Computed values

[GGA-PBEsol] ordered Mg0.8Cd0.2Te (I-4m2, no. 119) (remark: doubtful: two programs disagree under PBEsol): orientation-averaged linear thermal expansion coefficient α_L(300 K) = 2.032 ppm/K
[r²SCAN] Sr5Ga2N4 (Cmce, no. 64), evaluated at temperature T = 600 K: phonon frequency below which 50% of the heat is carried for a grain size of 100 nm = 50 cm-1, phonon frequency below which 90% of the heat is carried for a grain size of 100 nm = 152 cm-1
[HSE] CsRbFeBr4 (P-1, no. 2): calculated E_g^dir = 3.57 eV
[HISS] HfTiNbSn (P4mm, no. 99), +1.6% biaxial strain in (001), no Poisson relaxation: average DOS within approximately ±0.2 eV of the Fermi level = 0.432 states/eV per atom, avg. Fermi velocity v_F = 5.310 10⁵ m/s, energy relative to the unstrained structure = 9.614 meV/atom, mean in-plane stress σ_∥ (positive = tensile) = 4.708 GPa
[r2SCAN with spin–orbit coupling] BaCaSi (Pnma) (remark: The undoped crystal's own electrons and holes change the coefficient by 10 μV/K or more up to 10¹⁹ per cm³ at 600 K and up to 10²⁰ at 900 K, and the second set's often at heavier doping and lower temperature too. Those values, of which some even have their sign reversed, hang on the gap, and on giving electrons and holes the same relaxation time. r2SCAN usually makes a gap too narrow. HSE06 gives these bands a gap of 0.68 eV): undoped thermopower at room temperature with ∇T along a = -208 μV K⁻¹, undoped thermopower at 600 K with ∇T along a = -75 μV K⁻¹, intrinsic Seebeck coefficient along the b axis at room temperature = -339 μV K⁻¹, intrinsic Seebeck coefficient along the b axis at 600 K = -233 μV K⁻¹, intrinsic Seebeck coefficient along the b axis at 900 K = -191 μV K⁻¹
[r2SCAN+rVV10] TeS2 (C2, no. 5), evaluated at temperature T = 300 K: 100 × F_cubic/F_harmonic at classical thermal displacements = 20, 4ph percentage of the scattering rate of heat-carrying modes = 11, percentage contribution of tunneling to thermal conductivity = 2
[MACE-MPA-0 (machine-learned potential)] Al3Ga4N4P3 (Imm2): E_f = -0.5 eV atom⁻¹
[PET-OMAD-S (machine-learned potential)] Ga5Al3P8 (R3m) (remark: without LO-TO splitting): highest phonon wavenumber at q = 0 (without LO–TO splitting) = 453 cm-1